DFT results

Within r2SCAN+rVV10 with HSE06 band edges, interstitial H in Zn4(P2S6)3 [C2/m] is found to have a 0–0 transition energy for hole capture starting from charge state -1 of 1.45 eV, an E_rel (h⁺ capture at q = -1) of 0.59 eV, a vertical emission energy for radiative hole capture by the -1 state of 0.86 eV and a full width at half maximum of the emission band at 300 K for hole capture at charge -1 of 0.47 eV.
Within DFT (r2SCAN), orthorhombic ZnRh₆Ti₅ [No. 71] is found to have a C44 of 67.1 GPa, a C55 of 98.7 GPa and a C66 of 73.8 GPa.
Within DFT (r2SCAN), La2MoO6 [I-42m] is found to have a net magnetic moment μ of 0.0 μ_B/atom.
tetragonal RuHf₂B₂ [No. 127] was studied in DFT (r2SCAN), where its electronic density of states N(EF) with SO coupling equals 0.27 per eV per atom and its SOC-corrected cohesive energy equals 7.01 eV atom⁻¹.
Co on Zn's site in AgZnVO4 [I-4] (in equilibrium with the phases into which the crystal would decompose) was studied in r2SCAN with HSE06 band edges (remark: further charges may be stable), where its defect formation energy of the +1 charge state for EF at the valence band edge equals -0.34 eV, its defect formation energy of the 0 charge state for EF at the valence band edge equals 0.92 eV and its defect formation energy of the -1 charge state for EF at the valence band edge equals 4.87 eV.
Within r2SCAN+rVV10, the monoclinic Cs₂UO₁₄N₄ (001) surface [No. 14] is found to have an E_surf of 0.2 J m⁻².
tetragonal InZn₂Sr₅ [No. 140] was studied in DFT (r2SCAN), where its DOS(EF) equals 0.62 per eV per atom.
cubic antiperovskite Sr3GeO [Pm-3m] was studied in r2SCAN+rVV10, where its C11 equals 115 GPa, its C12 equals 22.1 GPa and its C44 equals 40.9 GPa.
Within HSE06+D3, Sb4S3 [Pnma] is found to have a net magnetic moment μ of 0.0 μ_B/atom.
Within DFT (r2SCAN), trigonal Ga₂Pd₂LaBa [No. 164] is found to have a C11 of 90.5 GPa, a C12 of 68.6 GPa, a C13 of 49.6 GPa, a C33 of 61.5 GPa, a C44 of 10.6 GPa and a C14 of -1.6 GPa.
Within r2SCAN+U, cubic Al₄CoZnO₈ [No. 216] is found to have a bulk modulus K of 212 GPa.
TeAsCl [P63mc] was studied in LDA+SOC, where its electron effective mass m* equals 0.20 m₀.
rhombohedral SmLiTeSe [No. 160] ((1,1) superlattice) was studied in DFT (PBEsol), where its average volume per atom equals 26 Å³/atom.
A pair made of a substitutional W impurity at the Hf site and a vacant O site in m-HfO₂ was studied in hybrid DFT (HSE06), where its (+4/+3) CTL above the VBM equals 2.23 eV, its (+4/+3) CTL below the CBM equals 3.45 eV, its (+3/+2) CTL above the VBM equals 3.13 eV, its (+3/+2) CTL below the CBM equals 2.55 eV, its (+2/+1) CTL above the VBM equals 3.24 eV and its (+2/+1) CTL below the CBM equals 2.44 eV.
the tetragonal GeBr₂ (001) surface [No. 136] was studied in DFT (r2SCAN) (remark: perhaps lowered by a distortion), where its E_surf equals 0.1 J m⁻².
orthorhombic Ag₂SO₄ was studied in revPBE+D3, where its formation enthalpy equals -0.8 eV atom⁻¹. In experiments on it, the formation enthalpy is -170.5 kcal/mol (298 K).
Within GW (G0W0 from r2SCAN), Fe substituting for Si (site 2 of 2) in 4H-SiC [P63mc] (1 in 16) (remark: doubtful) is found to have a computed largest energy gap near the Fermi level of 1.180 eV. Measurements on undoped SiC (4H, P63mc) find a band gap of 3.23 eV (approximate).
triclinic IrRu₂V [No. 1] was studied in DFT (r2SCAN), where its mean interband ε″ (800–2500 nm) equals 71.
chalcopyrite Ga₂AsP was studied in r2SCAN + SOC, where its intrinsic S at 900 K equals -350 μV/K.
Within r2SCAN+rVV10, trigonal AlInTe₂IBr [No. 156] is found to have a modulus of rigidity (G) of 11 GPa and a Young modulus of 27 GPa.
cubic RuYSr₂O₆ [No. 225] was studied in DFT (r2SCAN), where its average Sr Bader charge equals 1.65 e, its average Y Bader charge equals 2.18 e, its average Ru Bader charge equals 2.19 e and its average O Bader charge equals -1.28 e.
Within DFT (PBEsol), monoclinic Al₁₈Co₈FeMn₉ [No. 12] is found to have a bulk modulus K of 167 GPa.
Within DFT (r2SCAN), tetragonal ZnMg₆CaO₈ [No. 123] (T/K = 600) is found to have a κph ∥ a of 5.7 W/m·K, a phonon thermal conductivity along b of 5.7 W/m·K and a phonon thermal conductivity parallel to c of 5.9 W/m·K.
non-crystalline Si₀.₆₄Zn₀.₂₄Ti₀.₁₂O₁.₇₆ was studied in r2SCAN+rVV10 (remark: a learned potential made the glass; this method failed its lab check; its conductivities tend to be low), where its thermal conductivity (Allen-Feldman, 100 K) equals 0.415 W/m·K, its thermal conductivity (Allen-Feldman, 150 K) equals 0.554 W/m·K, its thermal conductivity (Allen-Feldman, 200 K) equals 0.647 W/m·K, its thermal conductivity (Allen-Feldman, 250 K) equals 0.715 W/m·K, its thermal conductivity (Allen-Feldman, 400 K) equals 0.836 W/m·K and its thermal conductivity (Allen-Feldman, 500 K) equals 0.880 W/m·K.
A 2D sheet of orthorhombic Ga₂SeS [No. 31] (1-layer slab) was studied in G0W0+BSE, where its electron–hole binding energy of the lowest direct excitonic state equals 0.656 eV.
A vacant O site in orthorhombic ZnMg₃O₄ [No. 65] (4h site at (0.25, 0, 0.5)) was studied in DD-RSH-CAM (remark: further charges may be stable), where its (+2/+1) CTL above the VBM equals 3.87 eV, its (+2/+1) CTL below the CBM equals 3.28 eV, its (+1/0) CTL above the VBM equals 4.50 eV and its (+1/0) CTL below the CBM equals 2.65 eV.
Mg on Sc's site in YSc3O6 [P21/m] (site 2e at 0.45 0.25 0.33) was studied in hybrid DFT (HSE06), where its (+1/−1) CTL above the VBM equals 0.60 eV and its (+1/−1) CTL below the CBM equals 3.67 eV.
Within DFT (r2SCAN), monoclinic MoTa₅ [No. 12] is found to have a lowest zone-center optical phonon frequency (negative if imaginary) of 106.6 1/cm.
orthorhombic C₃H₆P₂O₃ [No. 31] was studied in r2SCAN+rVV10, where its ΔE_hull equals 326 meV atom⁻¹, its cohesive energy Ec equals 4.25 eV atom⁻¹ and its density equals 1.71 g/cm3.
Within r2SCAN+U, ZnFeRhO4 [Imma] is found to have a C11 of 291 GPa, a C12 of 132 GPa, a C13 of 145 GPa, a C22 of 315 GPa, a C23 of 166 GPa and a C33 of 248 GPa.
Within DFT (r2SCAN), Na4Ga3Si3O12Br [P-43n] is found to have a minimum Si–O interatomic distance of 1.63 angstrom, a minimum Ga–O interatomic distance of 1.82 angstrom, a minimum Na–O interatomic distance of 2.30 angstrom and a minimum Na–Br interatomic distance of 2.82 angstrom.
monoclinic CuBa₂F₆ [No. 12] was studied in r2SCAN+U, where its ΔE_hull equals 18 meV atom⁻¹ and its density equals 5.74 g/cm3.